Computed values

According to r2SCAN, orthorhombic barium hydride has a unit cell volume of 221.9 Å³, a number of atoms in the cell of 12 and a volume per atom of 18.49 Å³.
At the HSE06 level, Fe9Al2Ga in P-3m1, #164 shows a unit cell volume of 155.3 Å³ and a number of atoms in the cell of 12.
According to rev-vdW-DF2, W3S2Se4 in P3m1 has a unit cell volume of 182.7 Å³ and a number of formula units Z of 1.
At the PBEsol level, SrGaSnH in P3m1, #156 shows a unit cell volume of 85.11 Å³ and a number of formula units Z of 1.
According to r²SCAN+rVV10, FrCsTe in Pnma, #62 has a unit cell volume of 590.2 Å³ and a number of formula units Z of 4.
According to PET-MAD-S 1.6 (machine-learned potential), B4NP2As in P3m1, #156 has a unit cell volume of 86.25 Å³ and a number of atoms in the cell of 8.
According to HSE06, hcp lithium metal has a unit cell volume (2 atoms) of 41.02 Å³.
At the r2SCAN level, Ag2HgO2 in P4_32_12, #96 shows a unit cell volume (Z = 4) of 324.0 Å³.
At the PBE level, ScPdZnAl in F-43m, #216 shows a unit cell volume (Z = 4) of 261.1 Å³.
According to PBE, wurtzite AlN in P63mc has a unit cell volume (Z = 2) of 42.52 Å³.
At the r²SCAN+rVV10 level, CaMgZnP2 in P3m1, #156 shows a unit cell volume (5 atoms) of 100.1 Å³.
At the rev-vdW-DF2 level, La4SiGeBr4 in P2/m, #10 shows a unit cell volume of 330.9 Å³ and a number of formula units Z of 1.
At the LDA level, RuAl6 in R-3 shows a unit cell volume (hexagonal axes) of 306.3 Å³ and a number of formula units Z of 3.
At the PBEsol level, ordered Hf0.5Zr0.5GeO4 in Pm, #6 shows a unit cell volume of 135.2 Å³ and a number of atoms in the cell of 12.
At the r²SCANh level, Cd3I5 in C2/m shows a unit cell volume (Z = 4) of 1286 Å³ and a volume per atom of 40.18 Å³.
According to r2SCAN, ordered Cd0.25Zn0.75O in P-4m2, #115 has a unit cell volume of 103.1 Å³ and a number of atoms in the cell of 8.
At the rSCAN level, rhombohedral BiFeO3 in R3c (remark: not the ground state) shows a unit cell volume (hexagonal axes, Z = 6) of 377.7 Å³.
According to PBE+D3(BJ), VTeClBr in Imm2, #44 has a unit cell volume (8 atoms) of 198.4 Å³.
At the PET-MAD-S 1.6 (machine-learned potential) level, Mg2Zn4TeSSe4 in C2/m shows a unit cell volume of 476.8 Å³ and a number of formula units Z of 2.
At the PET-MAD-S 1.6 (machine-learned potential) level, orthorhombic zinc silicon nitride shows a unit cell volume (Z = 4) of 164.5 Å³.
At the HISS level, MgAuZn in Pm shows a unit cell volume of 100.4 Å³ and a number of atoms in the cell of 6.
At the MACE-MPA-0 (machine-learned potential) level, Sr2Bi2O2S3 in C2/m, #12 shows a unit cell volume (Z = 2) of 425.3 Å³ and a volume per atom of 23.63 Å³.
At the r²SCAN+rVV10 level, KAgTiSe3 in P21/m shows a unit cell volume of 285.6 Å³ and a number of atoms in the cell of 12.
At the MACE-MPA-0 (machine-learned potential) level, RbHSO4 (rubidium bisulfate) in P2_1/c, #14 shows a unit cell volume of 457.2 Å³, a number of formula units Z of 4 and a volume per atom of 16.33 Å³.
At the HSE06 level, Cd2GeSiP4 in I-4 shows a unit cell volume of 349.6 Å³ and a number of formula units Z of 2.
According to HSE06, LiYMo2O8 (lithium yttrium molybdate) in I-4, #82 has a unit cell volume (Z = 2) of 293.0 Å³ and a volume per atom of 12.21 Å³.
According to PBEsol, RhPtAl2 in P4/mmm, #123 has a unit cell volume of 54.96 Å³, a number of formula units Z of 1 and a volume per atom of 13.74 Å³.
At the r2SCAN level, TmCuGe in P6_3mc, #186 (remark: doubtful) shows a unit cell volume of 114.5 Å³ and a number of atoms in the cell of 6.
According to LDA, Mg2SiTe4 in I-42m has a unit cell volume of 455.5 Å³, a number of formula units Z of 2 and a volume per atom of 32.53 Å³.
According to r²SCAN+rVV10, RbAt2F in P4/mmm, #123 has a unit cell volume of 146.5 Å³ and a number of formula units Z of 1.
According to r²SCAN+U, CoPt3O6 in Cmmm has a unit cell volume of 223.6 Å³ and a number of atoms in the cell of 20.
According to r2SCAN, YGaCO in R-3m, #166 has a unit cell volume (hexagonal axes) of 327.6 Å³ and a number of formula units Z of 6.